MgZn2S3 (space group Cmc21) was studied in r2SCAN+rVV10, where its ρ$_{calc}$ equals 3.41 g/cm³, its energy relative to the most stable decomposition products equals 28 meV atom⁻¹ and its E$_{coh}$ per atom equals 3.59 eV atom⁻¹.
Within r2SCAN+rVV10, a sheet of SnAt$_2$ (space group No. 186) (2 layers) is found to have a m$_e$* of 0.18 mₑ.
Cl diffusing interstitially in zinc blende ZnSe (q=+1) was studied in r2SCAN, where its migration barrier for 3D percolation equals 0.59 eV.
InLiSi$_2$O$_6$ pyroxene was studied in HSE06, where its HSE06 bulk modulus equals 111 GPa, its G$_{HSE06}$ equals 62 GPa and its elastic modulus E at the HSE06 level equals 156 GPa.
Within r2SCAN, Ti$_4$CBi$_2$ (space group No. 55) is found to have a theoretical E$_g$ of 0.00 eV.
Hf$_2$Ba$_3$O$_7$ (space group No. 139) was studied in r2SCAN+D3(BJ)-ATM, where its frequency of the lowest Γ-point optical mode (negative values denote imaginary frequencies) equals 64.88 cm^-1, its average ε$_∞$ equals 4.169, its zero-frequency electronic refractive index (directional average) equals 2.042 and its n$_e$ − n$_o$ equals 0.012.
MnAgTeO$_6$ (space group No. 163) was studied in r2SCAN, where its net magnetization equals 0.22 μB per atom.
Within r2SCAN, the (01-12) surface plane of Rh$_6$NbMg$_5$ (space group No. 164) is found to have a γ$_{surf}$ of 1.99 J m⁻².
Within r2SCAN, MoMg$_3$N$_4$ (space group No. 31) is found to have a thermal expansion contribution to the band gap temperature coefficient at 300 K of -0.04 meV/K, a lattice expansion contribution to the zero-point renormalization of the band gap of -21 meV and a ΔE$_g$(300 K) from thermal expansion (incl. zero-point) of -26 meV.
Within HSE06, ZnIn2F4 (space group I4/mmm) is found to have a theoretical E$_g$ of 3.42 eV.
InBa$_2$AsTe$_5$ (space group No. 36) was studied in r2SCAN+rVV10, where its number of 4s electrons per arsenic atom in filled states equals 1.9, its DOS-weighted average of E − E$_{VBM}$ over occupied As 4s states equals -10.27 eV, its number of 4p electrons per arsenic atom in filled states equals 2.9, its DOS-weighted average of E − E$_{VBM}$ over occupied As 4p states equals -3.50 eV, its number of 5s electrons per tellurium atom in filled states equals 1.8 and its DOS-weighted average of E − E$_{VBM}$ over occupied Te 5s states equals -10.23 eV.
Within r2SCAN, PmCu (space group Cmcm) is found to have a shear modulus of elasticity of 13.8 GPa and a Young's modulus of elasticity of 39 GPa.